r²SCAN gives Sr2ZrIrO6 (space group I4/m) a mean atomic spin moment of iridium including its induced spin density of 0.99 Bohr magnetons.
r2SCAN shifted to the HSE06 gap gives AgGaSiO$_4$ (space group I$\bar{4}$) a direct-transition absorption onset at α = 1 × 10⁴ cm⁻¹ of 4.37 eV, a theoretical blueshift of the absorption onset from the bandgap of 0.79 eV, a direct-transition absorption onset at α = 10 × 10⁴ cm⁻¹ of 6.39 eV, a direct absorption coefficient at 589 nm of 0.00 per μm and a theoretical maximum power conversion efficiency of a 0.5 μm thick solar cell from direct absorption of 0.0 %.
r²SCAN predicts that Li$_4$DyY$_3$S$_8$ (space group R$\bar{3}$m) has a m*$_{DOS}$ (electrons) of 1.1 mₑ, a N$_C$ (300 K) of 2.9e+19 per cm³, an energy difference between the first and second conduction bands of 0.00 eV, a m$_h$ of 0.97 mₑ, an effective hole mass for density of states calculations of 2.7 mₑ and an effective density of states in the valence band at 300 K of 1.1e+20 per cm³.
r²SCAN predicts that CaNiCu2Ga4 (space group R-3m) has a hyperbolic window width of 0.58 eV and an interband ε$_2$ averaged over 800–2500 nm of 26.
HSE06 predicts that ordered In$_{0.5}$Al$_{0.5}$N (space group Pmc2$_1$) has a magnetic moment of 0.00 Bohr magnetons per atom.
SevenNet-l3i5 (machine-learned potential) predicts that Zr$_3$Mo$_5$ (space group Im$\bar{3}$m) (remark: without LO-TO splitting) has a top zone-centre optical mode of 255 cm^-1.
r2SCAN+rVV10 predicts that TlI (space group Fm-3m) has an elastic tensor component C$_{11}$ of 48.6 GPa, an elastic tensor component C$_{12}$ of 3.4 GPa and an elastic tensor component C$_{44}$ of 2.1 GPa.
r²SCAN gives Sc$_2$Fe$_9$Al$_8$ (space group R$\bar{3}$m) (remark: metallic, and in good metals electrons carry most of the heat) a bulk modulus divided by modulus of rigidity of 1.35, a P-wave velocity V$_P$ of 6.96 km/s, a transverse speed of sound of 4.25 km/s, a Debye velocity of 4.69 km/s, a Debye temperature θ$_D$ of 579 K and a κ$_L$,min of 1.5 W/mK.
r2SCAN+DMFT at 600 K with a fixed double counting, paramagnetic predicts that CaNi3Zn2 (space group P6/mmm) has a paramagnetic DMFT band gap of 0.0 eV, a m*/m$_{band}$ (DMFT) of 1.27, a Sommerfeld coefficient γ per formula unit from DMFT of 8.9 mJ/(mol K²), a largest instantaneous local magnetic moment along one axis from DMFT of 0.90 Bohr magnetons and a maximum single-axis long-lived local moment of the paramagnetic phase from DMFT of 0.05 Bohr magnetons.
r2SCAN+rVV10 with HSE06 band edges gives rhombohedral Sr$_3$P$_2$O$_8$(0001) grown on tetragonal BiOCl(001) a VBM of Sr$_3$P$_2$O$_8$ relative to BiOCl of 2.59 eV and a CBM of Sr$_3$P$_2$O$_8$ relative to BiOCl of 6.76 eV.
r²SCAN predicts that La$_2$RhZn$_3$Ge$_4$ (space group P$\bar{4}$m2) has a lightness (L*) of 82, a CIELAB red-green coordinate a* of -2, a CIELAB b* of 6 and a metric chroma C*$_{ab}$ of 7.
MACE-MPA-0 (machine-learned potential) gives BaCa2Pb (space group Cmcm) (remark: doubtful: it relaxed to a cell whose proportions differ from the given one's by over 8%) a formation enthalpy of -0.40 eV/atom.
r2SCAN+U shifted to the HSE06 gap predicts that RbNi(SeO4)2 (space group R-3) has an ordinary index n$_o$ at 589 nm (E ⊥ c) of 2.10 and a refractive index along the c axis at 589 nm of 2.09.
r²SCAN predicts that TiAl$_{28}$ (space group I$\bar{4}$3m) has a DOS at the Fermi level of 0.49 per eV per atom.
BEEF-vdW predicts that Ru7Ge4 (space group Imm2) has a DOS near E$_F$ (about ±0.4 eV) of 0.877 states/eV per atom.
SevenNet-0 (machine-learned potential) predicts that TiCoPtAl (space group Pmma) (+1.5% uniaxial strain along [010]) has a strain energy per atom of 0.937 meV atom⁻¹ and a σ (uniaxial, tension positive) of 1.442 GPa.